Simulation summary

Crystal, Space group, Method, Thermal pressure coefficient at room temperature from a machine-learning potential [MPa/K]
Y2CI, P63/mmc, PET-OMAD, 2.73
Ag3CoCl8, R-3, PET-OMat, 0.13
NbP2, "C2/m, #12", PET-OMAD, 2.17
CaPbLaF7, Imm2, PET-MAD, 7.19
PaOsSb, "F-43m, #216", PET-MAD, 3.22
Rb2KVF6, "I4/m, #87", PET-OMat, 2.51
NaCuIn2S4, "I-4, #82", PET-OMAD, 1.18
LiBaSb, P63/mmc, PET-OMAD, 1.08